Task: estimate the PET-OMat-S (machine-learned potential) result for Ta2W3Nb2 [R-3m].
Answer: arithmetic mean of the Voigt and Reuss shear moduli 56.31 GPa, polycrystalline Young's modulus (Hill) 155.8 GPa, c11 298.9 GPa, c12 186.5 GPa, c13 188.3 GPa and c33 286.1 GPa

Task: estimate the r2SCAN+rVV10 result for AgInSeS [I212121, no. 24].
Answer: formation energy from the elements -0.53 eV/atom

Q: What does r2SCAN+rVV10, averaged at 300 K give for Sc3InS6 [R3]?
A: The average effective mass of holes is 0.86 m_e.

Q: What does r2SCAN meta-GGA give for BaLaSi2 [Cmcm, no. 63]?
A: The shear elastic modulus is 33.2 GPa, the Young's modulus E is 79.4 GPa, the Poisson ratio (ν) is 0.20, the ρ_calc is 4.65 g/cm³, the B is 41.6 GPa and the universal anisotropy index A^U is 0.65.

Q: What does r2SCAN+rVV10 give for AgSb2Te3 [Immm, no. 71]?
A: The theoretical band gap is 0.00 eV.

Q: What does r2SCAN meta-GGA give for La2Au4SnBi [P-3m1, no. 164]?
A: The orbital-resolved DOS at EF for La 5d (eV⁻¹ per La atom) is 0.55, the orbital-resolved DOS at EF for La 4f (eV⁻¹ per La atom) is 0.072, the orbital-resolved DOS at EF for Au 5d (eV⁻¹ per Au atom) is 0.079, the orbital-resolved DOS at EF for Sn 5s (eV⁻¹ per Sn atom) is 0.044, the orbital-resolved DOS at EF for Sn 5p (eV⁻¹ per Sn atom) is 0.61 and the orbital-resolved DOS at EF for Bi 6s (eV⁻¹ per Bi atom) is 0.024.

Task: estimate the r2SCAN meta-GGA result for Cu3TaTeS3 [R3m] (at 600 K).
Answer: ω at 50% κph accumulation 41 cm⁻¹ and ω at 90% κph accumulation 61 cm⁻¹

Task: estimate the r2SCAN+U result for CuSeF6 [P-1, no. 2].
Answer: average Bader charge of Cu 1.50 e, average Bader charge of Se 2.40 e and average Bader charge of F -0.65 e

Task: estimate the HSE06 hybrid DFT result for C11H12Cl4CuN2 [C2/c, no. 15].
Answer: largest absolute integrated magnetization in any Cu atomic sphere 0.67 μB

Q: What does r2SCAN meta-GGA give for BaSr2RhO5 [Immm]?
A: The mean vibrational frequency is 275 cm⁻¹, the first-moment Debye temperature is 528 K, the largest phonon DOS gap is 41 cm⁻¹, the zero-point energy is 51.1 meV per atom and the specific isochoric heat capacity cv at T = 298 K is 0.382 J g⁻¹ K⁻¹.

Task: estimate the r2SCAN meta-GGA result for Y2Pd3Ga5 [Ibam, no. 72].
Answer: average atomic basin volume of yttrium from Bader analysis 16.2 Å³, average atomic basin volume of palladium from Bader analysis 21.2 Å³ and average atomic basin volume of gallium from Bader analysis 17.2 Å³

Task: estimate the r2SCAN+rVV10 with HSE06 band edges result for Mg on In's site in AgInTeSe [Cc] (in the growth that favours it most).
Answer: ΔHf (EF = E_VBM + Eg/2) 0.80 eV

Q: What does r2SCAN+rVV10 with HSE06 band edges give for a La vacancy defect (Vac_La) in LaSbS2Br2 [P21/c, no. 14] (lattice site 4e (0.38, 0.62, 0.26), growth environment where the defect forms most readily) (remark: further charges may be stable)?
A: The ΔHf (EF = E_VBM + Eg/2) is 1.96 eV.

Q: What does DFT-LDA give for MoSe2 [P-6m2, no. 187]?
A: The conduction-band effective mass is 0.63 m_e.
Experimentally, MoSe2 (P63/mmc) has an electron mass of 0.8 m_e (monolayer).

Q: What does DFT (PBEsol) give for Sc4Zr2Bi2ON [I4/mmm, no. 139]?
A: The wavenumber of the lowest-lying optical phonon at the Brillouin zone centre (negative if imaginary) is -34.07 cm⁻¹.

Task: estimate the r2SCAN+U+rVV10 result for Co5(TeO3)4Cl2 [C2/c, no. 15].
Answer: average atomic basin volume of cobalt from Bader analysis 9.7 Å³, average atomic basin volume of tellurium from Bader analysis 19.8 Å³, average atomic basin volume of chlorine from Bader analysis 28.5 Å³ and average atomic basin volume of oxygen from Bader analysis 13.0 Å³

Task: estimate the r2SCAN+rVV10 result for C4H12CuN10O8 [P21/c].
Answer: energy above the convex hull 464 meV per atom, atomization energy per atom 4.08 eV/atom and ρ_calc 2.09 g/cm³

Q: What does r2SCAN meta-GGA give for Y2W2O9 [Pbcn]?
A: The energy separation ΔE to the next valence band is 0.00 eV.

Task: estimate the r2SCAN meta-GGA result for SiO2 [Pm-3m, no. 221] (remark: has imaginary modes).
Answer: minimum phonon frequency (negative if imaginary) -35 cm⁻¹ and phonon cut-off frequency ν_max 1260 cm⁻¹

Task: estimate the r2SCAN meta-GGA result for the (10-10) surface of β-USi2 [P6/mmm].
Answer: WF 4.67 eV
In experiments on USi2 (phase not stated), the work function is 3 eV (thermionic emission).

Task: estimate the r2SCAN+rVV10 with HSE06 band edges result for a Te self-interstitial (Te_i) in Na14Mg2Te9 [P-3, no. 147] (under the most favorable growth conditions for the defect) (remark: further charges may be stable).
Answer: formation energy E_f of the defect with charge +3 for a Fermi level at the top of the valence band 0.14 eV, formation energy E_f of the defect with charge +2 for a Fermi level at the top of the valence band -0.30 eV, formation energy E_f of the defect with charge +1 for a Fermi level at the top of the valence band 0.32 eV, formation energy E_f of the defect with charge 0 for a Fermi level at the top of the valence band 0.87 eV, formation energy E_f of the defect with charge -1 for a Fermi level at the top of the valence band 2.95 eV and formation energy E_f of the defect with charge -2 for a Fermi level at the top of the valence band 5.38 eV

Task: estimate the r2SCAN meta-GGA result for Nb3V2Mn7 [R3m, no. 160].
Answer: ρ_calc 7.55 g/cm³, atomization energy per atom 4.30 eV/atom and DOS at EF 0.46 per eV per atom

Task: estimate the r2SCAN meta-GGA result for CaPdSn [Pnma].
Answer: ħω_p 3.86 eV, r.m.s. Fermi speed 5.99 ×10⁵ m/s, product of electrical resistivity ρ and carrier mean free path λ 21.0 ×10⁻¹⁶ Ω m², lowest plasma frequency ωp 3.24 eV, max. plasma freq. 4.16 eV and ρλ along the most favorable axis 17.6 ×10⁻¹⁶ Ω m²

Q: What does r2SCAN meta-GGA give for Mg3Ag6Ga2 [C2/m]?
A: The NN Ag–Ga separation is 2.62 Å and the NN Mg–Ag separation is 2.80 Å.

Task: estimate the rev-vdW-DF2 result for Pb4SnS4Se [R-3m] (remark: without LO-TO splitting).
Answer: maximum zone-center phonon frequency (no LO-TO splitting) 221 cm⁻¹

Task: estimate the r2SCAN meta-GGA result for Ba3SrTe2O9 [P-3m1, no. 164].
Answer: volume-specific absorption cross-section σ_abs/V of a small sphere in H₂O (400–700 nm) 8.2 μm²/μm³ and volume-specific absorption cross-section σ_abs/V of a small sphere in H₂O (700–1350 nm) 12 μm²/μm³

Q: What does r2SCAN meta-GGA give for Y2RuAl4Ge2 [I4/mmm, no. 139]?
A: The ρa(300 K) is 31 micro-ohm cm and the ρ (I ∥ c) at 300 K is 57 micro-ohm cm.

Q: What does r2SCAN+rVV10 give for SnV2O6 [P42/mnm, no. 136]?
A: The ρ_calc is 5.58 g/cm³, the signed distance to the hull of all other phases (positive above) is 27 meV per atom and the atomization energy per atom is 5.79 eV/atom.

Q: What does r2SCAN meta-GGA give for the (110) Mg2Ag surface [I4/mmm, no. 139]?
A: The WF is 4.05 eV.

Task: estimate the HSE06 hybrid DFT result for C11H8O4 [P-1, no. 2].
Answer: theoretical band gap 3.16 eV

Q: What does r2SCAN meta-GGA give for Pa2O4S [R-3m]?
A: The conduction-band effective mass is 3.60 m_e.

Task: estimate the HSE06 hybrid DFT result for the (01-12) calcite-type GaBO3 surface (terminated by a half layer of BO over O, from the bulk band edges).
Answer: valence band maximum below the vacuum level 9.84 eV